Q: What does r²SCAN shifted to the HSE06 gap give for AlGaO6Te [No. 102]?
A: The real part of the refractive index at 589 nm with the electric field perpendicular to c is 1.89 and the refractive index nc at 589 nm is 1.97.